DFT results

Calculations on TiTaZn2 (P4/mmm) with HSE06 yield a calculated bandgap of 0.0 eV.
Calculations on MgMn₂Se₃ (Immm, #71) with HSE06 yield a calculated bandgap of 2.4 eV.